Simulation summary

Crystal; Symmetry; System; Functional; Remark; Hole eff. mass (directional harmonic avg.) [m_0]
Ga3Al3As2Sb4; Cm; -1.6% biaxial strain in the (100) plane; GGA-PBEsol; doubtful: the gap is so narrow that the bands may be inverted; 0.153
ZnSiN2; R3m, no. 160; -; vdW-DF-cx; -; 0.556